Calculated properties

DFT (PBEsol) gives RbZn2Sb2 (I4/mmm, #139) a ρ(300 K) with SOC for 8 nm × 8 nm wire of 32.9 uOhm cm.